formula, space group, expt., functional, crystallographic density Dx [g/cc], cohesive energy [eV/atom]
CaSO₄·2H₂O, C2/c, "density 2.32 g/cm³ (gypsum, 293 K)", r²SCAN, 2.33, 4.32